* ScZr2Ir3 [P4/mmm]: DFT (r2SCAN) Sc-site Vzz 0.92 ×10²¹ V/m², EFG asymmetry (Sc) 0.00, magnitude of CQ(Sc) 4.88 MHz, max. NQR freq. (Sc) 1.05 MHz, Zr-site Vzz 3.07 ×10²¹ V/m², EFG asymmetry (Zr) 0.00
* C32H26N2O12 [P-1]: r2SCAN+rVV10 N-site Vzz -8.04 ×10²¹ V/m², EFG asymmetry (N) 0.28, magnitude of CQ(N) 3.98 MHz, max. NQR freq. (N) 3.26 MHz
* LiTlReCl6 [P-31c]: r2SCAN+rVV10 Re-site Vzz 0.181 ×10²¹ V/m², EFG asymmetry (Re) 0.86, magnitude of CQ(Re) 8.50 MHz, max. NQR freq. (Re) 2.30 MHz, Cl-site Vzz 14.8 ×10²¹ V/m², EFG asymmetry (Cl) 0.23
* TiCo6Ge6 [P6/mmm]: DFT (r2SCAN) Ti-site Vzz -4.48 ×10²¹ V/m², EFG asymmetry (Ti) 0.00, magnitude of CQ(Ti) 26.7 MHz, max. NQR freq. (Ti) 5.73 MHz, Co-site Vzz 1.76 ×10²¹ V/m², EFG asymmetry (Co) 0.53
* Sc2NiPt3Ga2 [P3m1]: DFT (r2SCAN) Ni-site Vzz -5.71 ×10²¹ V/m², EFG asymmetry (Ni) 0.00, magnitude of CQ(Ni) 22.4 MHz, max. NQR freq. (Ni) 11.2 MHz
* Zr4IrZn [I422]: DFT (r2SCAN) Zr-site Vzz -7.27 ×10²¹ V/m², EFG asymmetry (Zr) 0.97, magnitude of CQ(Zr) 30.9 MHz, max. NQR freq. (Zr) 8.22 MHz, Zn-site Vzz -0.06 ×10²¹ V/m², EFG asymmetry (Zn) 0.00
* BaSrIrSi [R3m]: r2SCAN+rVV10 Ba-site Vzz -14.1 ×10²¹ V/m², EFG asymmetry (Ba) 0.00, magnitude of CQ(Ba) 80.6 MHz, max. NQR freq. (Ba) 40.3 MHz, Sr-site Vzz -3.53 ×10²¹ V/m², EFG asymmetry (Sr) 0.00
* HgSe [P42/mnm]: r2SCAN+rVV10 Se-site Vzz -8.04 ×10²¹ V/m², EFG asymmetry (Se) 0.57
* Na3Sr3Bi2Sb [P-62m]: r2SCAN+rVV10 Sb-site Vzz -7.29 ×10²¹ V/m², EFG asymmetry (Sb) 0.00, magnitude of CQ(Sb) 95.7 MHz, max. NQR freq. (Sb) 28.7 MHz
* Fr3BeCl5 [I4/mcm]: r2SCAN+rVV10 Be-site Vzz 0.014 ×10²¹ V/m², EFG asymmetry (Be) 0.00, magnitude of CQ(Be) 0.018 MHz, max. NQR freq. (Be) 0.009 MHz
* Nb2Ru5B2Sb [P4/mbm]: DFT (r2SCAN) Nb-site Vzz -8.17 ×10²¹ V/m², EFG asymmetry (Nb) 0.86, magnitude of CQ(Nb) 63.2 MHz, max. NQR freq. (Nb) 9.87 MHz, B-site Vzz -0.20 ×10²¹ V/m², EFG asymmetry (B) 0.98
* Mn3NiAs4 [P2/m]: DFT (r2SCAN) Ni-site Vzz 1.28 ×10²¹ V/m², EFG asymmetry (Ni) 0.38, magnitude of CQ(Ni) 5.01 MHz, max. NQR freq. (Ni) 2.56 MHz
* CsKAsP2 [Fmmm]: r2SCAN+rVV10 P-site Vzz 6.80 ×10²¹ V/m², EFG asymmetry (P) 0.97
* ordered PdIn0.75Al0.25 [P4/mmm]: DFT (r2SCAN) Al-site Vzz 0.62 ×10²¹ V/m², EFG asymmetry (Al) 0.00, magnitude of CQ(Al) 2.21 MHz, max. NQR freq. (Al) 0.664 MHz
* CaAgIn5 [P4/mmm]: DFT (r2SCAN) Ca-site Vzz 0.11 ×10²¹ V/m², EFG asymmetry (Ca) 0.00, magnitude of CQ(Ca) 0.107 MHz, max. NQR freq. (Ca) 0.023 MHz, Ag-site Vzz 0.43 ×10²¹ V/m², EFG asymmetry (Ag) 0.00
* CHAgO2 [Pccn]: r2SCAN+rVV10 Ag-site Vzz 13.6 ×10²¹ V/m², EFG asymmetry (Ag) 0.27, H-site Vzz 2.51 ×10²¹ V/m², EFG asymmetry (H) 0.04, magnitude of CQ(H) 0.174 MHz, max. NQR freq. (H) 0.132 MHz
* Ti2FeNiPt2Ga2 [P-4m2]: DFT (r2SCAN) Ti-site Vzz -0.81 ×10²¹ V/m², EFG asymmetry (Ti) 0.89, magnitude of CQ(Ti) 4.84 MHz, max. NQR freq. (Ti) 0.948 MHz, Fe-site Vzz 0.21 ×10²¹ V/m², EFG asymmetry (Fe) 0.00
* CoFeS4 [P2/m]: DFT (r2SCAN) Co-site Vzz 3.63 ×10²¹ V/m², EFG asymmetry (Co) 0.80, magnitude of CQ(Co) 36.9 MHz, max. NQR freq. (Co) 7.37 MHz, Fe-site Vzz -1.55 ×10²¹ V/m², EFG asymmetry (Fe) 0.86
* ScTiGa6 [P4/mmm]: DFT (r2SCAN) Sc-site Vzz -0.03 ×10²¹ V/m², Ti-site Vzz -0.21 ×10²¹ V/m², EFG asymmetry (Ti) 0.00, magnitude of CQ(Ti) 1.24 MHz, max. NQR freq. (Ti) 0.266 MHz
* GdOs2CP [Cmcm]: DFT (r2SCAN) Gd-site Vzz 6.97 ×10²¹ V/m², EFG asymmetry (Gd) 0.02, magnitude of CQ(Gd) 214 MHz, max. NQR freq. (Gd) 107 MHz, C-site Vzz -3.51 ×10²¹ V/m², EFG asymmetry (C) 0.28
* Mn2Pd3In [Cmmm]: DFT (r2SCAN) Mn-site Vzz -1.90 ×10²¹ V/m², EFG asymmetry (Mn) 0.57, magnitude of CQ(Mn) 15.2 MHz, max. NQR freq. (Mn) 4.32 MHz, In-site Vzz -0.93 ×10²¹ V/m², EFG asymmetry (In) 0.37
* VRhPt6 [P4/mmm]: DFT (r2SCAN) V-site Vzz -0.81 ×10²¹ V/m², EFG asymmetry (V) 0.00, magnitude of CQ(V) 1.02 MHz, max. NQR freq. (V) 0.218 MHz, Rh-site Vzz -2.34 ×10²¹ V/m², EFG asymmetry (Rh) 0.00
* PtIn6Ge2O9 [Fm-3m]: DFT (r2SCAN) Pt-site Vzz 0.00 ×10²¹ V/m², In-site Vzz -17.9 ×10²¹ V/m², EFG asymmetry (In) 0.00, magnitude of CQ(In) 335 MHz, max. NQR freq. (In) 55.8 MHz, Ge-site Vzz 0.00 ×10²¹ V/m²
* AlGeSe [R-3m]: r2SCAN+rVV10 Al-site Vzz -2.92 ×10²¹ V/m², EFG asymmetry (Al) 0.00, magnitude of CQ(Al) 10.3 MHz, max. NQR freq. (Al) 3.10 MHz, Ge-site Vzz -3.48 ×10²¹ V/m², EFG asymmetry (Ge) 0.00
* SrMo6Se4S4 [P1]: DFT (r2SCAN) Sr-site Vzz -5.91 ×10²¹ V/m², EFG asymmetry (Sr) 0.22, magnitude of CQ(Sr) 43.6 MHz, max. NQR freq. (Sr) 7.24 MHz
* TaS2 [R-3m]: r2SCAN+rVV10 Ta-site Vzz -15.9 ×10²¹ V/m², EFG asymmetry (Ta) 0.00, magnitude of CQ(Ta) 1220 MHz, max. NQR freq. (Ta) 261 MHz
* Cs2Y2SeS3 [P3m1]: r2SCAN+rVV10 Se-site Vzz 0.93 ×10²¹ V/m², EFG asymmetry (Se) 0.00
* Ti3Se2 [I4/mmm]: r2SCAN+rVV10 Se-site Vzz 3.41 ×10²¹ V/m², EFG asymmetry (Se) 0.00
* HgPt2Se3 [P-3m1]: DFT (r2SCAN) Se-site Vzz -9.32 ×10²¹ V/m², EFG asymmetry (Se) 0.52
* ScAgGa6 [Cmmm]: DFT (r2SCAN) Sc-site Vzz 1.21 ×10²¹ V/m², EFG asymmetry (Sc) 0.07, magnitude of CQ(Sc) 6.45 MHz, max. NQR freq. (Sc) 1.38 MHz, Ag-site Vzz 8.46 ×10²¹ V/m², EFG asymmetry (Ag) 0.14
* Ca2PtIrO6 [C2/m]: DFT (r2SCAN) Ca-site Vzz 1.02 ×10²¹ V/m², EFG asymmetry (Ca) 0.70, magnitude of CQ(Ca) 1.01 MHz, max. NQR freq. (Ca) 0.205 MHz
* RbTl2Br3 [Immm]: r2SCAN+rVV10 Rb-site Vzz 0.85 ×10²¹ V/m², EFG asymmetry (Rb) 0.94, magnitude of CQ(Rb) 2.73 MHz, max. NQR freq. (Rb) 1.55 MHz, Tl-site Vzz 0.56 ×10²¹ V/m², EFG asymmetry (Tl) 0.97